First-principles data

r2SCAN run on V8NbHf3 [R3m] finished: Drude plasma frequency = 2.51 eV, square root of the mean-square Fermi velocity = 1.53 ×10⁵ m/s, figure of merit ρ0λ = 13.6 ×10⁻¹⁶ Ω m², ωp,min = 2.02 eV, plasma frequency along the direction where it is highest = 2.73 eV, resistivity–mean free path product along the best axis = 12.0 ×10⁻¹⁶ Ω m²
r2SCAN run on BiAgPd5 [P4/mmm] finished: Drude plasma frequency = 5.20 eV, square root of the mean-square Fermi velocity = 5.73 ×10⁵ m/s, figure of merit ρ0λ = 11.7 ×10⁻¹⁶ Ω m², ωp,min = 4.89 eV, plasma frequency along the direction where it is highest = 5.78 eV, resistivity–mean free path product along the best axis = 10.1 ×10⁻¹⁶ Ω m²
r2SCAN run on Mo4VTa3 [P4/mmm] finished: Drude plasma frequency = 7.33 eV, square root of the mean-square Fermi velocity = 7.30 ×10⁵ m/s, figure of merit ρ0λ = 7.39 ×10⁻¹⁶ Ω m², ωp,min = 6.62 eV, plasma frequency along the direction where it is highest = 7.67 eV, resistivity–mean free path product along the best axis = 6.73 ×10⁻¹⁶ Ω m²
r2SCAN run on Co2CaGe2 [I4/mmm] finished: Drude plasma frequency = 3.56 eV, square root of the mean-square Fermi velocity = 4.81 ×10⁵ m/s, figure of merit ρ0λ = 19.2 ×10⁻¹⁶ Ω m², ωp,min = 3.21 eV, plasma frequency along the direction where it is highest = 4.18 eV, resistivity–mean free path product along the best axis = 15.6 ×10⁻¹⁶ Ω m²
r2SCAN run on Ir2LaGeAs [P4/nmm] finished: Drude plasma frequency = 3.58 eV, square root of the mean-square Fermi velocity = 5.18 ×10⁵ m/s, figure of merit ρ0λ = 20.8 ×10⁻¹⁶ Ω m², ωp,min = 2.36 eV, plasma frequency along the direction where it is highest = 4.05 eV, resistivity–mean free path product along the best axis = 16.3 ×10⁻¹⁶ Ω m²
r2SCAN run on AlRuMnV [F-43m] finished: Drude plasma frequency = 3.34 eV, square root of the mean-square Fermi velocity = 3.15 ×10⁵ m/s, figure of merit ρ0λ = 15.4 ×10⁻¹⁶ Ω m², transport spin polarization = -97 %
r2SCAN run on Zn3AgNi2 [P4/mmm] finished: Drude plasma frequency = 6.51 eV, square root of the mean-square Fermi velocity = 8.00 ×10⁵ m/s, figure of merit ρ0λ = 10.2 ×10⁻¹⁶ Ω m², ωp,min = 6.02 eV, plasma frequency along the direction where it is highest = 7.38 eV, resistivity–mean free path product along the best axis = 9.20 ×10⁻¹⁶ Ω m²
r2SCAN run on HfTi2Fe9 [R-3m] finished: Drude plasma frequency = 3.18 eV, square root of the mean-square Fermi velocity = 3.73 ×10⁵ m/s, figure of merit ρ0λ = 19.1 ×10⁻¹⁶ Ω m², ωp,min = 2.77 eV, plasma frequency along the direction where it is highest = 3.36 eV, resistivity–mean free path product along the best axis = 17.1 ×10⁻¹⁶ Ω m²
r2SCAN run on Sn3RhY [I4mm] finished: Drude plasma frequency = 3.43 eV, square root of the mean-square Fermi velocity = 5.96 ×10⁵ m/s, figure of merit ρ0λ = 26.1 ×10⁻¹⁶ Ω m², ωp,min = 3.41 eV, plasma frequency along the direction where it is highest = 3.44 eV, resistivity–mean free path product along the best axis = 23.5 ×10⁻¹⁶ Ω m²
r2SCAN run on PdNi4La2As3 [P-4m2] finished: Drude plasma frequency = 3.02 eV, square root of the mean-square Fermi velocity = 2.97 ×10⁵ m/s, figure of merit ρ0λ = 17.4 ×10⁻¹⁶ Ω m², ωp,min = 1.65 eV, plasma frequency along the direction where it is highest = 3.51 eV, resistivity–mean free path product along the best axis = 13.2 ×10⁻¹⁶ Ω m²
r2SCAN run on Pt2TiScSr [I-4m2] finished: Drude plasma frequency = 2.40 eV, square root of the mean-square Fermi velocity = 2.73 ×10⁵ m/s, figure of merit ρ0λ = 26.1 ×10⁻¹⁶ Ω m², ωp,min = 1.86 eV, plasma frequency along the direction where it is highest = 2.63 eV, resistivity–mean free path product along the best axis = 22.3 ×10⁻¹⁶ Ω m²
r2SCAN run on AuYSb2 [P4/nmm] finished: Drude plasma frequency = 4.78 eV, square root of the mean-square Fermi velocity = 8.05 ×10⁵ m/s, figure of merit ρ0λ = 20.1 ×10⁻¹⁶ Ω m², ωp,min = 2.73 eV, plasma frequency along the direction where it is highest = 5.53 eV, resistivity–mean free path product along the best axis = 16.2 ×10⁻¹⁶ Ω m²
r2SCAN run on Ga3PdZr2 [P63/mmc] finished: Drude plasma frequency = 3.35 eV, square root of the mean-square Fermi velocity = 4.22 ×10⁵ m/s, figure of merit ρ0λ = 19.3 ×10⁻¹⁶ Ω m², ωp,min = 2.91 eV, plasma frequency along the direction where it is highest = 4.10 eV, resistivity–mean free path product along the best axis = 12.7 ×10⁻¹⁶ Ω m²
r2SCAN run on In8CuMg2 [P4/mmm] finished: Drude plasma frequency = 7.66 eV, square root of the mean-square Fermi velocity = 11.5 ×10⁵ m/s, figure of merit ρ0λ = 10.1 ×10⁻¹⁶ Ω m², ωp,min = 7.59 eV, plasma frequency along the direction where it is highest = 7.69 eV, resistivity–mean free path product along the best axis = 10.0 ×10⁻¹⁶ Ω m²
r2SCAN run on Sc2Zn3Ga4 [Cmce] finished: Drude plasma frequency = 4.03 eV, square root of the mean-square Fermi velocity = 5.52 ×10⁵ m/s, figure of merit ρ0λ = 17.9 ×10⁻¹⁶ Ω m², ωp,min = 3.52 eV, plasma frequency along the direction where it is highest = 4.34 eV, resistivity–mean free path product along the best axis = 15.6 ×10⁻¹⁶ Ω m²
r2SCAN run on triiron silicide [Pm-3m] finished: Drude plasma frequency = 5.58 eV, square root of the mean-square Fermi velocity = 5.34 ×10⁵ m/s, figure of merit ρ0λ = 9.23 ×10⁻¹⁶ Ω m², transport spin polarization = 60 %
r2SCAN run on Ta2BaAs2 [I4/mmm] finished: Drude plasma frequency = 3.71 eV, square root of the mean-square Fermi velocity = 5.39 ×10⁵ m/s, figure of merit ρ0λ = 20.7 ×10⁻¹⁶ Ω m², ωp,min = 2.35 eV, plasma frequency along the direction where it is highest = 4.23 eV, resistivity–mean free path product along the best axis = 17.0 ×10⁻¹⁶ Ω m²
r2SCAN run on TaScB4 [Immm] finished: Drude plasma frequency = 4.53 eV, square root of the mean-square Fermi velocity = 8.08 ×10⁵ m/s, figure of merit ρ0λ = 20.1 ×10⁻¹⁶ Ω m², ωp,min = 4.44 eV, plasma frequency along the direction where it is highest = 4.64 eV, resistivity–mean free path product along the best axis = 19.4 ×10⁻¹⁶ Ω m²
r2SCAN run on GaIr4Ca2P3 [P-4m2] finished: Drude plasma frequency = 3.48 eV, square root of the mean-square Fermi velocity = 5.24 ×10⁵ m/s, figure of merit ρ0λ = 22.0 ×10⁻¹⁶ Ω m², ωp,min = 1.99 eV, plasma frequency along the direction where it is highest = 4.02 eV, resistivity–mean free path product along the best axis = 16.5 ×10⁻¹⁶ Ω m²
r2SCAN run on LaMgRh2 [P4/mmm] finished: Drude plasma frequency = 4.69 eV, square root of the mean-square Fermi velocity = 7.08 ×10⁵ m/s, figure of merit ρ0λ = 16.4 ×10⁻¹⁶ Ω m², ωp,min = 3.35 eV, plasma frequency along the direction where it is highest = 5.23 eV, resistivity–mean free path product along the best axis = 13.3 ×10⁻¹⁶ Ω m²
r2SCAN run on Ru2NiV3 [Cmmm] finished: Drude plasma frequency = 2.14 eV, square root of the mean-square Fermi velocity = 1.77 ×10⁵ m/s, figure of merit ρ0λ = 20.9 ×10⁻¹⁶ Ω m², ωp,min = 1.90 eV, plasma frequency along the direction where it is highest = 2.55 eV, resistivity–mean free path product along the best axis = 14.5 ×10⁻¹⁶ Ω m²
r2SCAN run on GaSr2Ba [Cmcm] finished: Drude plasma frequency = 0.94 eV, square root of the mean-square Fermi velocity = 2.47 ×10⁵ m/s, figure of merit ρ0λ = 165 ×10⁻¹⁶ Ω m², ωp,min = 0.92 eV, plasma frequency along the direction where it is highest = 0.96 eV, resistivity–mean free path product along the best axis = 162 ×10⁻¹⁶ Ω m²
r2SCAN run on InPt5Mn2 [Pbam] finished: Drude plasma frequency = 3.97 eV, square root of the mean-square Fermi velocity = 5.93 ×10⁵ m/s, figure of merit ρ0λ = 20.4 ×10⁻¹⁶ Ω m², ωp,min = 3.88 eV, plasma frequency along the direction where it is highest = 4.04 eV, resistivity–mean free path product along the best axis = 18.4 ×10⁻¹⁶ Ω m²
r²SCAN+rVV10 run on YSr5S6 [C2/m] finished: Drude plasma frequency = 2.67 eV, square root of the mean-square Fermi velocity = 5.85 ×10⁵ m/s, figure of merit ρ0λ = 41.1 ×10⁻¹⁶ Ω m², ωp,min = 2.53 eV, plasma frequency along the direction where it is highest = 2.90 eV, resistivity–mean free path product along the best axis = 35.1 ×10⁻¹⁶ Ω m²